{"compound": "Sc3CuP2Te2", "space_group": "P-4m2", "method": "GGA-PBEsol", "conventional cell volume [Å³]": 198.3, "number of atoms in the cell": 8, "volume per atom [Å³]": 24.79}
{"compound": "body-centered cubic tantalum metal", "method": "rSCAN", "volume of the unit cell [Å³]": 36.05, "number of atoms in the cell": 2}
{"compound": "Mo8TiAl7O24", "space_group": "Pm", "method": "r2SCAN+U", "conventional cell volume (40 atoms) [Å³]": 484.0}
{"compound": "Ga3PAs2", "space_group": "I-4m2", "method": "GFN1-xTB (tight binding)", "cell volume V (Z = 2) [Å³]": 281.7, "volume per atom [Å³]": 23.47}
{"compound": "Hg2SiSe4", "space_group": "I-4", "method": "r2SCAN+rVV10", "unit cell volume [Å³]": 361.5, "number of formula units Z": 2}
{"compound": "SbP3O9", "space_group": "Cc", "method": "HSE06", "unit cell volume [Å³]": 790.9, "number of formula units Z": 4}
{"compound": "NbTaK2S6", "space_group": "P4/mmm", "method": "SevenNet-0 (machine-learned potential)", "volume of the unit cell [Å³]": 227.7, "number of formula units Z": 1, "volume per atom [Å³]": 22.77}
{"compound": "W8Cr7BeSr16O48", "space_group": "I4/m", "method": "r2SCAN+U", "volume of the unit cell [Å³]": 1925, "number of formula units Z": 2}
{"compound": "L10 iron platinum", "space_group": "P4/mmm", "method": "GGA-PBE", "cell volume V (2 atoms) [Å³]": 27.97}
{"compound": "LuCu4In", "space_group": "F-43m", "method": "HSE06", "cell volume V [Å³]": 371.4, "number of formula units Z": 4, "volume per atom [Å³]": 15.48}
{"compound": "R8 silicon", "space_group": "R-3", "method": "MACE-MPA-0 (machine-learned potential)", "remark": "doubtful", "conventional cell volume (hexagonal axes) [Å³]": 441.9, "number of atoms in the cell": 24}
{"compound": "ordered Li0.5Na0.5BiSe2", "space_group": "P2/m", "method": "GGA-PBEsol", "unit cell volume (8 atoms) [Å³]": 199.9, "volume per atom [Å³]": 24.99}
{"compound": "RhSb3S8", "space_group": "R-3m", "method": "r2SCAN+rVV10", "unit-cell volume (hexagonal axes) [Å³]": 790.6, "number of formula units Z": 3}
{"compound": "TiRuGa", "space_group": "P-62m", "method": "MS0", "unit cell volume [Å³]": 130.6, "number of formula units Z": 3, "volume per atom [Å³]": 14.51}
{"compound": "Mo2Ta", "space_group": "Fd-3m", "method": "MACE-MPA-0 (machine-learned potential)", "cell volume V [Å³]": 400.8, "number of atoms in the cell": 24}
{"compound": "ZnCu2GeSe2S2", "space_group": "Pmn21", "method": "HSE06+D3", "cell volume V [Å³]": 313.4, "number of formula units Z": 2, "volume per atom [Å³]": 19.59}
{"compound": "Au2AgCu", "space_group": "P4/mmm", "method": "r²SCAN", "unit cell volume [Å³]": 63.80, "number of formula units Z": 1}
{"compound": "NiCo3Si8", "space_group": "R-3m", "method": "PW91", "unit cell volume (hexagonal axes, Z = 3) [Å³]": 466.5}
{"compound": "Pt2NiFe", "space_group": "P4/mmm", "method": "r²SCAN", "cell volume (Z = 1) [Å³]": 54.12}
{"compound": "Ca3Sr3Si10", "space_group": "C2", "method": "HSE06", "volume of the unit cell [Å³]": 733.6, "number of formula units Z": 2, "volume per atom [Å³]": 22.92}
{"compound": "WNb2S6", "space_group": "P-6m2", "method": "r2SCAN+D3(BJ)", "volume of the unit cell [Å³]": 173.7, "number of formula units Z": 1}
{"compound": "Ru2Nb2CN", "space_group": "Pm", "method": "r2SCAN+SOC", "cell volume V [Å³]": 75.44, "number of atoms in the cell": 6, "volume per atom [Å³]": 12.57}
{"compound": "SnGaZr4C2", "space_group": "P-6m2", "method": "HSE03", "unit-cell volume [Å³]": 139.3, "number of atoms in the cell": 8}
{"compound": "CsGeFBr2", "space_group": "P21/m", "method": "PET-MAD-S 1.6+D3(BJ) (machine-learned potential)", "cell volume V (10 atoms) [Å³]": 290.9}
{"compound": "Nb2TiYS6", "space_group": "P6322", "method": "r²SCAN", "unit cell volume [Å³]": 403.4, "number of formula units Z": 2}
{"compound": "Co2Dy3Ge3", "space_group": "Cmcm", "method": "GGA-PBE", "cell volume (32 atoms) [Å³]": 609.9}
{"compound": "hollandite Ru4KO8", "method": "r²SCAN", "unit-cell volume [Å³]": 307.3, "number of formula units Z": 2}
{"compound": "AlGaInP3", "space_group": "I4mm", "method": "r2SCAN-L", "volume of the unit cell (Z = 2) [Å³]": 232.0}
{"compound": "Bi2OCl2F2", "space_group": "P21/m", "method": "r2SCAN+rVV10", "cell volume [Å³]": 248.6, "number of formula units Z": 2}
{"compound": "Au4Bi2S", "space_group": "Cmcm", "method": "r2SCAN+rVV10", "unit cell volume [Å³]": 621.9, "number of formula units Z": 4}
{"compound": "rhodochrosite (manganese(II) carbonate)", "space_group": "R-3c", "method": "GGA-PBEsol", "unit-cell volume (hexagonal axes) [Å³]": 300.1, "number of formula units Z": 6}
{"compound": "Cu4Ni6Mn5Sb5", "space_group": "I-4", "method": "r²SCAN", "volume of the unit cell (40 atoms) [Å³]": 572.4}